According to r2SCAN meta-GGA, the rhombohedral RbYO2(10-14) surface (R-3m) (O-terminated, with RbY beneath) has an outward shift δz of outer O atoms with respect to mid-slab of -0.15 Å. At the r2SCAN meta-GGA level, the (001) surface of YNiGe (Pnma) (ending in Y over NiGe) shows an outward shift δz of outer Y atoms with respect to mid-slab of -0.30 Å. According to r2SCAN+rVV10, the triclinic Ca(H2PO4)2·H2O(-1 2 3) surface (P-1) (H-terminated, with H (out of CaH4O5), O (out of HPO2), H2O (out of CaH4O5), O (out of PO2), PO (out of PO2), H, CaH2O4 (out of CaH4O5), HPO (out of HPO2), HPO2, CaH3O5 (out of CaH4O5) and PO2 beneath) has an outward shift δz of outer H atoms with respect to mid-slab of 0.03 Å. At the r2SCAN meta-GGA level, the (101) surface of La3FeO7 (Cmcm) (ending in half a plane of O over O and O) shows an outward shift δz of outer O atoms with respect to mid-slab of -0.25 Å. At the r2SCAN meta-GGA level, the tetragonal LuCo2Ge2(0 0 1) surface (I4/mmm) (terminated by a half-occupied layer of Lu, with Ge beneath) shows an outward shift δz of outer Lu atoms with respect to mid-slab of -0.54 Å. According to r2SCAN meta-GGA, the (0 0 1) face of orthorhombic BaSi (barium monosilicide) (Cmcm) (BaSi-terminated, with BaSi beneath) has an outward shift δz of outer Ba atoms with respect to mid-slab of 0.33 Å and an outward shift δz of outer Si atoms with respect to mid-slab of -0.12 Å. According to r2SCAN meta-GGA, the (101) surface of tetragonal Mn3Ge (I4/mmm) (ending in half a plane of Mn over Mn and Ge) has an outward shift δz of outer Mn atoms with respect to mid-slab of 0.16 Å. At the r2SCAN meta-GGA level, the (111) surface of NiRh2S4 (Fd-3m) (ending in half a plane of Rh over Ni) shows an outward shift δz of outer Rh atoms with respect to mid-slab of -0.13 Å.